Calculated properties

| Crystal | Symmetry | Method | Volume [Å³/atom] |
|---|---|---|---|
| Ga4ZnPt3Y2 | P-4m2 | r2SCAN | 18.3 |